DFT results

Crystal  Symmetry  Case  Theory  Remark  Result  measured
chalcopyrite ZnSiN2  -  pressure: 3 GPa  DFT-PBEsol  -  min. optical phonon freq. at Γ (imag. as negative) 179.9 cm^-1; lattice thermal conductivity (κxx + κyy + κzz)/3 at 300 K 59.58 W m⁻¹ K⁻¹; phonon thermal conductivity κph in the plane normal to c at 300 K 58.67 W m⁻¹ K⁻¹; lattice contribution to the c-axis thermal conductivity at 300 K 61.38 W m⁻¹ K⁻¹; Tr(κL)/3 at 300 K with zero isotopic mass variance 63.07 W m⁻¹ K⁻¹  -
zinc-blende CdTe  F-43m  Sb on Te's site  the study of a defect (r²SCAN+rVV10, along one configuration coordinate)  -  RT width of the acceptor PL band 0.23 eV; defect Huang-Rhys factor S 11.4  -
Ni8Ru  I4/mmm  -  DFT-r2SCAN  -  EFG Vzz (Ru) -0.65 ×10²¹ V/m²; quadrupole asymmetry parameter for ruthenium 0.00; modulus of the ruthenium nuclear quadrupole coupling e²Qq/h 7.28 MHz; highest-frequency Ru NQR line 2.18 MHz  -
Sc6MgIn5  #71  -  DFT-r2SCAN  -  ε″ (interband, 3 eV) 12; ε″ (interband, 5 eV) 11  -
Ca3LaCo8P8  #123  -  DFT-r2SCAN  -  theoretical band gap 0.00 eV  -
Ag7ZnF12  #148  -  DFT-r2SCAN  -  Fermi-level DOS projected onto Ag 4d orbitals (per eV per Ag atom) 0.54; Fermi-level DOS projected onto Zn 3d orbitals (per eV per Zn atom) 0.007; Fermi-level DOS projected onto F 2p orbitals (per eV per F atom) 0.15  -
NiBi2  C2/m  -  DFT-r2SCAN  -  Fermi-level DOS projected onto Ni 3d orbitals (per eV per Ni atom) 0.47; Fermi-level DOS projected onto Bi 6s orbitals (per eV per Bi atom) 0.030; Fermi-level DOS projected onto Bi 6p orbitals (per eV per Bi atom) 0.39  -
Ca2MgMoO6  #12  -  DFT-r2SCAN  -  band center of the strongest IR absorption 321 cm^-1; integrated IR intensity (strongest peak) 1532 km/mol; total infrared intensity 11327 km/mol; highest LO frequency of the IR-active modes 796 cm^-1  -
glassy Ge–Te–Se (34 at.% Ge, 53 at.% Te and 13 at.% Se)  -  -  r²SCAN+rVV10  a learned potential made the glass  density d 5.24 g/cm³  -
CrPd5Au6  #71  -  DFT-r2SCAN  -  N(EF) with SOC 0.48 per eV per atom  -
B1 PbTe  -  (111) surface, terminated by half a plane of Pb over Te, from the bulk band edges  r²SCAN+rVV10  -  CBM depth below vacuum 3.24 eV  PbTe (cubic, Fm-3m): surface electron affinity 4.6 eV (298 K)
Sc6AsTe3Se2  C2/m  -  DFT-r2SCAN  -  worst-axis resistivity scaling figure of merit ρ0 × λ 50.7 ×10⁻¹⁶ Ω m²  -